Simulation summary

formula; space group; case; theory; result
CdTl2I2Cl2; I4/mmm; -; r²SCAN+rVV10; "electron effective mass in the ab plane 0.42 m0; electron mass parallel to the c-axis 0.25 m0"
Mg3CoFe8O16; I-42d; -; r²SCAN+U; "modulus of rigidity 74 GPa; Young's modulus E 195 GPa"
SrCaY2; P4mm; -; r2SCAN; N(EF) 0.82 per eV per atom
YCo4Cu; P-6m2; double counting: fixed, bands: r2scan, kelvin: 600; r²SCAN+DMFT at 600 K with a fixed double counting; magnetic-ion character at the poorer band edge in DMFT, set to 0 if gapless or if a wide band determines the gap 0.00 %
Zn3CdTe4; P-43m; (110)-oriented surface, Te termination above 2 Zn, from the bulk band edges; HSE06; surface ionisation energy 5.70 eV
AgPt2Mg4; R-3m; Cu-for-Ag substitution, 1 out of 4; TM; average DOS within approximately ±0.4 eV of the Fermi level 0.348 states/eV per atom
TbCrTeO6; P-31c; at 600 K; r²SCAN+U; "lattice thermal conductivity along the a axis within a single 100 nm grain 4.5 W/(m·K); lattice contribution to the thermal conductivity along b within one grain of size 100 nm 4.5 W/(m·K); lattice thermal conductivity along the c axis within a single 100 nm grain 3.5 W/(m·K)"
RbCsSiSe3; C2/m; -; r²SCAN+rVV10; "energy above the ground-state hull 9 meV per atom; E_coh 3.58 eV/atom; density 3.88 g/cc"